Calculated properties

* GeSi6C7 (I-4m2), on the lattice of SnSi6C7: HSE06 calculated band gap 2.23 eV
* KNbO2 (P63/mmc): HSE06 calculated band gap 1.81 eV
* BaCaCdBi2 (Cmc2_1, #36): HSE06 calculated band gap 0.53 eV
* CsCaPmBr6 (P-31c, #163): HSE06 (remark: 4f levels left out) calculated band gap 5.73 eV
* RbKBeBr4 (P21/m): HSE06 calculated band gap 5.80 eV
* Ag4Se2S (C2/m, #12): HSE06 calculated band gap 0.00 eV
* LaAu5Ga3 (Cmcm, #63): r2SCAN calculated band gap 0.00 eV
* V9Ir (110) (C2/m, #12), t_film = 7.9 Å: HSE06 calculated band gap 0.00 eV
* Rb3Pd2F7 (I4/mmm): HSE06 calculated band gap 3.79 eV
* Na3P3O6N3H3·H2O (C2, #5): r2SCAN calculated band gap 5.51 eV
* Sc2Ir3Pb2 (R3m): v2-sregTM calculated band gap 0.00 eV
* C10H12CuN6S2 (P21/c): HSE06 calculated band gap 3.37 eV
* α-NaFeO2-type SrHfN2, +1% biaxial strain parallel to (0001): LDA (remark: doubtful: the gap is so narrow that the bands may be crossed or inverted) calculated band gap 0.13 eV
* CeMg2H7 (P41212): HSE06 calculated band gap 3.08 eV
* Ge(TeO3)2 (P2_1/c, #14): HSE06 calculated band gap 5.38 eV
* wurtzite AlAs (P6_3mc, #186): HSEsol calculated band gap 2.33 eV [measured: AlAs (phase not stated): band gap 2.23 eV (4 K, indirect)]